Simulation summary

According to r2SCAN, Ag6F5 (C2/m) has a formation enthalpy of -1.1 eV per atom.
According to r2SCAN, Zn2PbSe4 (I-4) has a calculated lowest direct bandgap of 0.367 eV.
At the r2SCAN+U level, Mn3O4 (I41/a) shows an energy above the ground-state hull of 13 meV per atom and a volumetric mass density of 4.85 g cm⁻³. In experiments on Mn3O4 (hausmannite, I41/amd), the density is 4.84 g/cm³ (given as specific gravity).
At the r2SCAN+rVV10 level, InGa3Al2N6(10-10) (P31m) (4.8 Å thick film) shows a calculated lowest direct bandgap of 1.726 eV.
According to r2SCAN+rVV10, CdPaI2F6 (Cmmm) has an electronic density of states at the Fermi level N(EF) of 0.055 per eV per atom.
At the r2SCAN level, ScZrAu2Ga2 (P-6m2) shows an imaginary dielectric function ε2 (interband only) at 3 eV of 15 and an imaginary dielectric function ε2 (interband only) at 5 eV of 10.
According to r2SCAN+rVV10, amorphous C50H50 at 2.273 g/cm³ (remark: a learned potential made the glass; the glass is under strong stress) has a minimum thermal conductivity at 300 K (Cahill-Pohl model) of 2.1 W m-1 K-1, a Cahill–Pohl κ_min in the high-temperature limit of 5.3 W m-1 K-1, a longitudinal speed of sound of 12.9 km s⁻¹ and a transverse sound velocity vt of 6.99 km s⁻¹.
At the r2SCAN level, KBCF6 (P21/c) shows an absolute value of the nuclear quadrupole coupling constant of boron of 1.10 MHz, a highest nuclear quadrupole resonance frequency of boron of 0.548 MHz, an electric field gradient Vzz at C of -6.36 ×10²¹ V/m² and a carbon electric field gradient (EFG) asymmetry parameter of 0.05.
At the PET-MAD-S 1.6 (machine-learned potential) level, Ti2Ru5Ir (Amm2) shows a formation enthalpy of -0.3 eV per atom.
According to r2SCAN+U, Ra2UF8 (C2/m) has an effective mass of electrons of 49.00 m_0.
At the HSE06 level, Ni2InP (Pmmn) shows a calculated band gap including spin-orbit coupling of 0.00 eV.
According to r2SCAN with spin–orbit coupling, WAlB (Cmcm) (remark: The undoped crystal's own electrons and holes change the coefficient by 10 μV/K or more up to 10²¹ per cm³ at 300 K, up to 10²¹ at 600 K and up to 10²¹ at 900 K, and the second set's often at heavier doping and lower temperature too. Those values, of which some even have their sign reversed, hang on the overlap, and on giving electrons and holes the same relaxation time. r2SCAN can close a real gap. HSE06 gives these bands no gap) has an undoped thermopower at 300 K with ∇T along c of -14 μV/K, an undoped thermopower at 600 K with ∇T along c of -19 μV/K and an undoped thermopower at 900 K with ∇T along c of -19 μV/K.
According to r2SCAN+U, YFePoO6 (P-31c) has an energy above the ground-state hull of 56 meV per atom, a volumetric mass density of 6.32 g cm⁻³ and an E_form (SOC) of -1.858 eV per atom.
At the r2SCAN level, Ba2Ga2Ge2As (C2/m) shows a volume per atom of 27 Å3/atom.
According to r2SCAN and r2SCAN+rVV10, C4H10CaN2O5 (P-1) has a static relative permittivity of 5.
At the r2SCAN+rVV10 shifted to the HSE06 gap level, C12H17NO3 (P-1) shows a refractive index in the long-wavelength limit of 1.62, a high-frequency dielectric constant of 2.64, a real refractive index (589 nm) of 1.64, a static electronic birefringence of 0.110, a birefringence (λ = 589 nm) of 0.117 and an Abbe number (νd) of 65.